At the r2SCAN level, InAl3Ga2N6 [Cm] (-3% biaxial strain in the (001) plane) shows a longest In bond length in the first coordination shell of 2.152 Å and an ε_⊥ (normal to the (001) plane) of 1.606 %. At the r2SCAN level, AgCuHgGeS4 [I-4] shows an electron effective mass in the ab plane of 0.094 m0 and an electron effective mass along the c axis of 0.11 m0. According to r²SCAN+rVV10, Pnma MoO3(100) on Fddd RuAl2(001) has a work of separation W_sep of 1.17 J/m2, a shortest interatomic distance across the interface of 1.80 Å and an interface dipole potential of 1.86 eV. At the r2SCAN level, Cs2F6InTl [Fm-3m] shows a zz component of the Cs electric-field-gradient tensor in its principal axis system of 0.00 ×10²¹ V/m², a zz component of the Tl electric-field-gradient tensor in its principal axis system of 0.00 ×10²¹ V/m², a zz component of the In electric-field-gradient tensor in its principal axis system of 0.00 ×10²¹ V/m², a zz component of the F electric-field-gradient tensor in its principal axis system of 7.23 ×10²¹ V/m² and a F quadrupolar asymmetry parameter η_Q of 0.00.